With phonons at Γ and the response to a field (r2SCAN+rVV10), we obtain for Ag₂CdP₈ (P2₁/c, monoclinic) (temperature: 300, bands: hse06, carriers: holes, doping: 19) a zero-frequency dielectric constant ε(0) given to AMSET of 16.5 and a polar phonon effective energy ħω_eff of 10 meV.